SnRb₂Br₅Cl [No. 107] by GGA-PBEsol => unit cell volume 588.4 Å³, number of formula units Z 2
AlInN₂ [No. 156] by r²SCAN => unit cell volume 51.74 Å³, number of formula units Z 1
Ni₃CuIrTa [No. 160] by MS-PBEl => unit cell volume (hexagonal axes) 215.8 Å³, number of atoms in the cell 18
Zn₄PdBa₂Ge₃ [No. 115] by r²SCAN => unit cell volume 212.8 Å³, number of formula units Z 1
Zn₂Au [No. 71] by MS-PBEl => unit cell volume (Z = 2) 90.41 Å³
ZrSc₂N₂ [No. 164] by r2SCAN+D4 => unit cell volume (5 atoms) 71.40 Å³
SnSiO4 [Cmmm] by r²SCAN => unit cell volume 118.5 Å³, number of atoms in the cell 12
calcium monosilicide (CaSi) [No. 216] by PBE+D3(BJ) => unit cell volume 305.0 Å³, number of formula units Z 4
Tl₃Sc₇ [No. 71] by r²SCAN => unit cell volume 463.4 Å³, number of formula units Z 2
Rh₄Ti₃Sc [No. 123] by r²SCAN => unit cell volume 121.6 Å³, number of atoms in the cell 8
Y₆Sb₃Te₂Se [No. 12] by r2SCAN+SOC => unit cell volume 688.2 Å³, number of formula units Z 2
TlRuBa₂O₆ [No. 225] by HSE (remark: not the ground state) => unit cell volume (Z = 4) 572.2 Å³
CoFeMn₂C₄ [No. 82] by GGA-PBEsol => unit cell volume (16 atoms) 151.6 Å³, volume per atom 9.473 Å³
Au₂Rh₂Sr₃Ge₄ [No. 71] by r²SCAN => unit cell volume (22 atoms) 481.6 Å³, volume per atom 21.89 Å³
1T-SnSSe by PBE+D3(BJ) => unit cell volume (3 atoms) 71.74 Å³
Y₃LaN₄ [No. 221] by r²SCAN => unit cell volume (8 atoms) 126.1 Å³
NiCoHfSi₂ [No. 119] by GGA-PBEsol => unit cell volume (10 atoms) 131.1 Å³, volume per atom 13.11 Å³
TiZr₄Te₈ [No. 12] by r2SCAN+rVV10 => unit cell volume 734.2 Å³, number of formula units Z 2
Ga₂SbCl [No. 166] by GGA-PBE => unit cell volume (hexagonal axes) 316.4 Å³, number of formula units Z 3
NiMnCrNbTi [No. 8] by r²SCAN => unit cell volume (Z = 10) 695.0 Å³
W₂BaS₆ [No. 12] by r²SCAN => unit cell volume 454.9 Å³, number of formula units Z 2
In₂CaTe₄ [No. 87] by GGA-PBEsol => unit cell volume 488.7 Å³, number of formula units Z 2
Pd₂Ni₂PtZr [No. 44] by HSE => unit cell volume 172.4 Å³, number of atoms in the cell 12, volume per atom 14.37 Å³
ZnKSb [No. 186] by PET-OMAD-S (machine-learned potential) => unit cell volume (6 atoms) 205.2 Å³